r2SCAN+rVV10 gives YGe2Si [Cmcm, orthorhombic] a net magnetization of 0.00 μ_B/atom.